Simulation summary

Calculations on Al1 Ga1 S3 in Cmc21 with HSE06+D3(BJ) yield an atomic volume of 18.8 Å³ per atom.
Calculations on Ni6 Ta1 Tl1 in P4/mmm with r2SCAN meta-GGA yield a density of states within about 0.2 eV of the Fermi energy of 0.197 states/eV per atom.